* scheelite SrWO4 (I41/a): PET-OMAD-S (machine-learned potential) average linear thermal expansion coefficient at 300 K 11.64 ppm/K, macroscopic Grüneisen parameter at 300 K 1.083, heat capacity Cp at 300 K 117.00 J/(mol K), S_298.15 143.88 J/(mol K); vs observed: linear thermal expansion coefficient = 5.86 10⁻⁶/K (scheelite, in the basal plane, 303 K, X-ray powder diffraction), heat capacity = 125.5 J/(mol K) (298 K), standard entropy = 138 J/(mol K) (tetragonal, 298 K)
* Ru4HfSi3 (Im-3m): PET-OMAD-S (machine-learned potential) average linear thermal expansion coefficient at 300 K 8.120 ppm/K, macroscopic Grüneisen parameter at 300 K 2.129, heat capacity Cp at 300 K 183.36 J/(mol K), S_298.15 212.32 J/(mol K)
* iron monosilicide (FeSi) (Pm-3m): GGA-PBEsol average linear thermal expansion coefficient at 300 K 9.027 ppm/K, macroscopic Grüneisen parameter at 300 K 2.050, heat capacity Cp at 300 K 42.90 J/(mol K), S_298.15 38.90 J/(mol K); vs observed: FeSi (P213): linear thermal expansion coefficient = 12.7 10⁻⁶/K (293 to 1343 K), heat capacity = 48.5 J/(mol K) (298 K), standard entropy = 11 cal/(mol K) (298 K)
* Al3BP4 (Cm): GGA-PBEsol average linear thermal expansion coefficient at 300 K 2.747 ppm/K, macroscopic Grüneisen parameter at 300 K 0.432, heat capacity Cp at 300 K 158.40 J/(mol K), S_298.15 155.84 J/(mol K)